When P4/nmm LaSF(001) on I-42d ZnGeAs2(100) is calculated with r2SCAN+rVV10 with HSE06 band edges, the VBO (film relative to the substrate) is -2.44 eV and the CBO (film relative to the substrate) is -1.11 eV. When rhombohedral InGa3Te2Se2 (R3m) (+1% (0001) biaxial strain) is calculated with HSE06+D3(BJ), the calculated energy gap is 0.64 eV.